DFT results

Within r²SCAN, orthorhombic ordered GaP0.2As0.6Sb0.2 (space group Imm2, no. 44) is found to have a lowest Γ-point phonon frequency excluding acoustic modes (imaginary reported as negative) of 54.76 cm⁻¹.
Ti4ZnSiC2 (space group P-6m2) was studied in GGA-PBEsol, where its lowest Γ-point phonon frequency excluding acoustic modes (imaginary reported as negative) equals 95.91 cm⁻¹, its phonon-induced electrical resistivity parallel to the basal plane at 300 K equals 18.09 uOhm cm, its phonon-limited resistivity along the c axis at 300 K equals 110.9 uOhm cm, its λe-ph equals 0.295 and its electron mean free path at 300 K equals 7.631 nm.
BaSrScTaO6 (space group Cm) was studied in r²SCAN, where its lowest Γ-point phonon frequency excluding acoustic modes (imaginary reported as negative) equals 14.50 cm⁻¹, its relative permittivity εr (electronic contribution, averaged over directions) equals 4.424 and its mean long-wavelength refractive index equals 2.103.
Within PET-OMat-S+D3(BJ) (machine-learned potential), trigonal Ba3Mg2Cu2As4 (space group P-3m1, no. 164) is found to have a lowest Γ-point phonon frequency excluding acoustic modes (imaginary reported as negative) of 47.61 cm⁻¹.
rhombohedral Ba2NiZn (space group R3m, no. 160) was studied in WC, where its lowest Γ-point phonon frequency excluding acoustic modes (imaginary reported as negative) equals 43.58 cm⁻¹.
Within SevenNet-l3i5 (machine-learned potential), monoclinic ordered SrZn1.5Cd0.5O3 (space group C2, no. 5) is found to have a lowest Γ-point phonon frequency excluding acoustic modes (imaginary reported as negative) of 34.78 cm⁻¹.
Within GGA-PBEsol, tetragonal Ba3In2Zn (space group P4/mmm, no. 123) is found to have a lowest Γ-point phonon frequency excluding acoustic modes (imaginary reported as negative) of 47.84 cm⁻¹.
Within Stillinger-Weber (force field), Zn2STe (space group R3m) is found to have a lowest Γ-point phonon frequency excluding acoustic modes (imaginary reported as negative) of 49.37 cm⁻¹.
tetragonal LaFeGa5 (space group P4/mmm, no. 123) (lattice parameters set to ScFeGa5 values) was studied in PET-OMat-S (machine-learned potential), where its lowest Γ-point phonon frequency excluding acoustic modes (imaginary reported as negative) equals 79.38 cm⁻¹.
Within r²SCAN, tetragonal Fe2CoZn (space group P4mm, no. 99) is found to have a lowest Γ-point phonon frequency excluding acoustic modes (imaginary reported as negative) of 181.6 cm⁻¹.
Within GGA-PBEsol, monoclinic ordered KIn0.5Ga0.5Sb (space group Cm, no. 8) is found to have a lowest Γ-point phonon frequency excluding acoustic modes (imaginary reported as negative) of 61.11 cm⁻¹.
tetragonal AlTaO4 (aluminum orthotantalate) (space group I4_1md, no. 109) was studied in GGA-PBEsol, where its lowest Γ-point phonon frequency excluding acoustic modes (imaginary reported as negative) equals 96.68 cm⁻¹, its relative permittivity εr (electronic contribution, averaged over directions) equals 4.707, its mean long-wavelength refractive index equals 2.170 and its birefringence n∥ − n⊥ relative to the optic axis equals 0.028.